## orthorhombic Y3Au4Zn2 in Amm2, orthorhombic
r²SCAN+rVV10 results
density: 10.67 g/cm³
energy above competing phases: 12 meV/atom
cohesive energy: 4.30 eV/atom
states at Fermi level: 0.57 per eV per atom

## CsAs3O6 in P21
HSEsol results
energy of formation: -1.42 eV per atom

## Mg3Pt3Al in Cmmm
r2SCAN results
calculated band gap with spin-orbit coupling: 0.00 eV

## CdZnO2 in Cmc21
r2SCAN results
gap slope with pressure: 9.9 meV/GPa
calculated gap slope with log volume: -1.31 eV
calculated least direct gap slope with log volume: -1.51 eV
hydrostatic bulk modulus: 133 GPa